{"compound": "Sr4P3", "space_group": "#220", "method": "r2SCAN+rVV10", "principal component of the electric field gradient at the strontium site [×10²¹ V/m²]": -2.77, "EFG asymmetry (Sr)": 0.00, "Sr quadrupolar coupling constant C_Q (absolute value) [MHz]": 20.4, "frequency of the uppermost Sr NQR line [MHz]": 3.40, "principal component of the electric field gradient at the phosphorus site [×10²¹ V/m²]": 1.63, "EFG asymmetry (P)": 0.00}
{"compound": "AgMn4O8", "space_group": "C2/m", "method": "r2SCAN+U", "principal component of the electric field gradient at the silver site [×10²¹ V/m²]": -3.93, "EFG asymmetry (Ag)": 0.30}
{"compound": "AgHg(SO4)2", "space_group": "#12", "method": "r2SCAN meta-GGA", "principal component of the electric field gradient at the silver site [×10²¹ V/m²]": -14.6, "principal component of the electric field gradient at the sulfur site [×10²¹ V/m²]": -3.38, "EFG asymmetry (S)": 0.51, "S quadrupolar coupling constant C_Q (absolute value) [MHz]": 5.68, "frequency of the uppermost S NQR line [MHz]": 2.96}
{"compound": "GdVO3", "space_group": "#7", "method": "r2SCAN+U", "principal component of the electric field gradient at the gadolinium site [×10²¹ V/m²]": 14.4, "EFG asymmetry (Gd)": 0.24, "Gd quadrupolar coupling constant C_Q (absolute value) [MHz]": 442, "frequency of the uppermost Gd NQR line [MHz]": 223, "principal component of the electric field gradient at the vanadium site [×10²¹ V/m²]": -8.12, "EFG asymmetry (V)": 0.07}
{"compound": "Ca2MgRhO6", "space_group": "C2/m", "method": "r2SCAN meta-GGA", "principal component of the electric field gradient at the calcium site [×10²¹ V/m²]": -2.49, "EFG asymmetry (Ca)": 0.48, "Ca quadrupolar coupling constant C_Q (absolute value) [MHz]": 2.46, "frequency of the uppermost Ca NQR line [MHz]": 0.514, "principal component of the electric field gradient at the magnesium site [×10²¹ V/m²]": -0.34, "EFG asymmetry (Mg)": 0.45}
{"compound": "SrPd3P", "space_group": "#8", "method": "r2SCAN meta-GGA", "principal component of the electric field gradient at the phosphorus site [×10²¹ V/m²]": -1.82, "EFG asymmetry (P)": 1}
{"compound": "LaFe2Al2B", "space_group": "#123", "method": "r2SCAN meta-GGA", "principal component of the electric field gradient at the aluminum site [×10²¹ V/m²]": -0.20, "EFG asymmetry (Al)": 0.43, "Al quadrupolar coupling constant C_Q (absolute value) [MHz]": 0.699, "frequency of the uppermost Al NQR line [MHz]": 0.203, "principal component of the electric field gradient at the boron site [×10²¹ V/m²]": 1.37, "EFG asymmetry (B)": 0.05}
{"compound": "MgNi2Ga2", "space_group": "P4/mbm", "method": "r2SCAN meta-GGA", "principal component of the electric field gradient at the magnesium site [×10²¹ V/m²]": 0.56, "EFG asymmetry (Mg)": 0.00, "Mg quadrupolar coupling constant C_Q (absolute value) [MHz]": 2.72, "frequency of the uppermost Mg NQR line [MHz]": 0.815, "principal component of the electric field gradient at the nickel site [×10²¹ V/m²]": -2.81, "EFG asymmetry (Ni)": 0.60}
{"compound": "Y2Se2S", "space_group": "#71", "method": "r2SCAN+rVV10", "principal component of the electric field gradient at the yttrium site [×10²¹ V/m²]": 2.19, "EFG asymmetry (Y)": 0.18, "principal component of the electric field gradient at the selenium site [×10²¹ V/m²]": -2.46, "EFG asymmetry (Se)": 0.89, "principal component of the electric field gradient at the sulfur site [×10²¹ V/m²]": -3.15, "EFG asymmetry (S)": 0.65}
{"compound": "NbFeCo", "space_group": "#74", "method": "r2SCAN meta-GGA", "principal component of the electric field gradient at the niobium site [×10²¹ V/m²]": 0.79, "EFG asymmetry (Nb)": 0.25, "Nb quadrupolar coupling constant C_Q (absolute value) [MHz]": 6.15, "frequency of the uppermost Nb NQR line [MHz]": 1.02, "principal component of the electric field gradient at the iron site [×10²¹ V/m²]": -2.06, "EFG asymmetry (Fe)": 0.20}
{"compound": "C9H16B10O", "space_group": "#2", "method": "r2SCAN+rVV10", "principal component of the electric field gradient at the oxygen site [×10²¹ V/m²]": 14.7, "EFG asymmetry (O)": 0.39, "O quadrupolar coupling constant C_Q (absolute value) [MHz]": 9.08, "frequency of the uppermost O NQR line [MHz]": 2.65}
{"compound": "PdZnInGa", "space_group": "#8", "method": "r2SCAN meta-GGA", "principal component of the electric field gradient at the gallium site [×10²¹ V/m²]": -4.27, "EFG asymmetry (Ga)": 0.76, "Ga quadrupolar coupling constant C_Q (absolute value) [MHz]": 17.6, "frequency of the uppermost Ga NQR line [MHz]": 9.63}
{"compound": "ScTa2Pt9", "space_group": "#123", "method": "r2SCAN meta-GGA", "principal component of the electric field gradient at the scandium site [×10²¹ V/m²]": 0.47, "EFG asymmetry (Sc)": 0.00, "Sc quadrupolar coupling constant C_Q (absolute value) [MHz]": 2.51, "frequency of the uppermost Sc NQR line [MHz]": 0.539, "EFG asymmetry (Ta)": 0.00}
{"compound": "bixbyite-type Tb2O3", "method": "r2SCAN meta-GGA", "principal component of the electric field gradient at the oxygen site [×10²¹ V/m²]": 1.38, "EFG asymmetry (O)": 0.61, "O quadrupolar coupling constant C_Q (absolute value) [MHz]": 0.856, "frequency of the uppermost O NQR line [MHz]": 0.242}
{"compound": "Cs9AlO4", "space_group": "I4/mcm", "method": "r2SCAN+rVV10", "principal component of the electric field gradient at the aluminum site [×10²¹ V/m²]": -0.30, "EFG asymmetry (Al)": 0.00, "Al quadrupolar coupling constant C_Q (absolute value) [MHz]": 1.08, "frequency of the uppermost Al NQR line [MHz]": 0.323, "principal component of the electric field gradient at the oxygen site [×10²¹ V/m²]": 0.92, "EFG asymmetry (O)": 0.82}
{"compound": "NaSbO2F2", "space_group": "#14", "method": "r2SCAN meta-GGA", "principal component of the electric field gradient at the sodium site [×10²¹ V/m²]": -0.73, "EFG asymmetry (Na)": 0.49, "Na quadrupolar coupling constant C_Q (absolute value) [MHz]": 1.83, "frequency of the uppermost Na NQR line [MHz]": 0.950, "principal component of the electric field gradient at the antimony site [×10²¹ V/m²]": -8.73, "EFG asymmetry (Sb)": 0.68}
{"compound": "InZr4Te8", "space_group": "#166", "method": "r2SCAN+rVV10", "principal component of the electric field gradient at the indium site [×10²¹ V/m²]": -0.86, "EFG asymmetry (In)": 0.00, "In quadrupolar coupling constant C_Q (absolute value) [MHz]": 16.0, "frequency of the uppermost In NQR line [MHz]": 2.66}
{"compound": "FrIBr2", "space_group": "R-3m", "method": "r2SCAN+rVV10", "principal component of the electric field gradient at the bromine site [×10²¹ V/m²]": 47.3, "EFG asymmetry (Br)": 0.00, "Br quadrupolar coupling constant C_Q (absolute value) [MHz]": 353, "frequency of the uppermost Br NQR line [MHz]": 177}
{"compound": "Ba2(CN2)F2", "space_group": "#164", "method": "r2SCAN meta-GGA", "principal component of the electric field gradient at the barium site [×10²¹ V/m²]": 6.52, "EFG asymmetry (Ba)": 0.00, "Ba quadrupolar coupling constant C_Q (absolute value) [MHz]": 37.2, "frequency of the uppermost Ba NQR line [MHz]": 18.6, "principal component of the electric field gradient at the carbon site [×10²¹ V/m²]": -4.04, "EFG asymmetry (C)": 0.00}
{"compound": "InSn3", "space_group": "#11", "method": "r2SCAN meta-GGA", "principal component of the electric field gradient at the indium site [×10²¹ V/m²]": -2.61, "EFG asymmetry (In)": 0.05, "In quadrupolar coupling constant C_Q (absolute value) [MHz]": 48.8, "frequency of the uppermost In NQR line [MHz]": 8.13}
{"compound": "Sc2Hf2N3", "space_group": "#12", "method": "r2SCAN meta-GGA", "principal component of the electric field gradient at the scandium site [×10²¹ V/m²]": -1.70, "EFG asymmetry (Sc)": 0.20, "Sc quadrupolar coupling constant C_Q (absolute value) [MHz]": 9.06, "frequency of the uppermost Sc NQR line [MHz]": 1.93, "principal component of the electric field gradient at the hafnium site [×10²¹ V/m²]": 9.85, "EFG asymmetry (Hf)": 0.08}
{"compound": "La3Al2CrO9", "space_group": "#164", "method": "r2SCAN+U", "principal component of the electric field gradient at the aluminum site [×10²¹ V/m²]": 0.033, "EFG asymmetry (Al)": 0.05, "Al quadrupolar coupling constant C_Q (absolute value) [MHz]": 0.118, "frequency of the uppermost Al NQR line [MHz]": 0.036, "principal component of the electric field gradient at the chromium site [×10²¹ V/m²]": -0.091, "EFG asymmetry (Cr)": 0.27}
{"compound": "Sc6Se2S3", "space_group": "C2/m", "method": "r2SCAN meta-GGA", "principal component of the electric field gradient at the selenium site [×10²¹ V/m²]": 0.22, "EFG asymmetry (Se)": 0.76}
{"compound": "Y2Ni4Sn3", "space_group": "#64", "method": "r2SCAN meta-GGA", "principal component of the electric field gradient at the yttrium site [×10²¹ V/m²]": 5.58, "EFG asymmetry (Y)": 0.04}
{"compound": "MgNi4Al3", "space_group": "#123", "method": "r2SCAN meta-GGA", "principal component of the electric field gradient at the magnesium site [×10²¹ V/m²]": -0.42, "EFG asymmetry (Mg)": 0.00, "Mg quadrupolar coupling constant C_Q (absolute value) [MHz]": 2.01, "frequency of the uppermost Mg NQR line [MHz]": 0.603}
{"compound": "PbNiCr2O8", "space_group": "P-3m1", "method": "r2SCAN+U", "principal component of the electric field gradient at the chromium site [×10²¹ V/m²]": 1.52, "EFG asymmetry (Cr)": 0.00, "Cr quadrupolar coupling constant C_Q (absolute value) [MHz]": 5.52, "frequency of the uppermost Cr NQR line [MHz]": 2.76}
{"compound": "BaAg2CuV2O8", "space_group": "#2", "method": "r2SCAN meta-GGA", "principal component of the electric field gradient at the barium site [×10²¹ V/m²]": -9.96, "EFG asymmetry (Ba)": 0.19, "Ba quadrupolar coupling constant C_Q (absolute value) [MHz]": 56.9, "frequency of the uppermost Ba NQR line [MHz]": 28.6}
{"compound": "C4H4CoN2O6V2", "space_group": "C2/c", "method": "r2SCAN+rVV10", "principal component of the electric field gradient at the cobalt site [×10²¹ V/m²]": -8.76, "EFG asymmetry (Co)": 0.84, "Co quadrupolar coupling constant C_Q (absolute value) [MHz]": 88.9, "frequency of the uppermost Co NQR line [MHz]": 17.6, "principal component of the electric field gradient at the vanadium site [×10²¹ V/m²]": -4.60, "EFG asymmetry (V)": 0.37}
{"compound": "RhInSn", "space_group": "#139", "method": "r2SCAN meta-GGA", "principal component of the electric field gradient at the rhodium site [×10²¹ V/m²]": -2.35, "EFG asymmetry (Rh)": 0.00, "principal component of the electric field gradient at the indium site [×10²¹ V/m²]": 22.8, "EFG asymmetry (In)": 0.83, "In quadrupolar coupling constant C_Q (absolute value) [MHz]": 425, "frequency of the uppermost In NQR line [MHz]": 66.7}
{"compound": "RbYGeS3", "space_group": "#11", "method": "r2SCAN+rVV10", "principal component of the electric field gradient at the rubidium site [×10²¹ V/m²]": -3.99, "EFG asymmetry (Rb)": 0.48, "Rb quadrupolar coupling constant C_Q (absolute value) [MHz]": 12.9, "frequency of the uppermost Rb NQR line [MHz]": 6.69, "principal component of the electric field gradient at the yttrium site [×10²¹ V/m²]": 1.69, "EFG asymmetry (Y)": 0.70}
{"compound": "LaCrSe3", "space_group": "Pnma", "method": "r2SCAN meta-GGA", "principal component of the electric field gradient at the lanthanum site [×10²¹ V/m²]": -2.16, "EFG asymmetry (La)": 0.48, "La quadrupolar coupling constant C_Q (absolute value) [MHz]": 10.8, "frequency of the uppermost La NQR line [MHz]": 2.25, "principal component of the electric field gradient at the chromium site [×10²¹ V/m²]": -1.72, "EFG asymmetry (Cr)": 0.62}
{"compound": "Np2NCl3", "space_group": "#12", "method": "r2SCAN+U", "principal component of the electric field gradient at the nitrogen site [×10²¹ V/m²]": 1.92, "EFG asymmetry (N)": 0.18, "N quadrupolar coupling constant C_Q (absolute value) [MHz]": 0.951, "frequency of the uppermost N NQR line [MHz]": 0.756}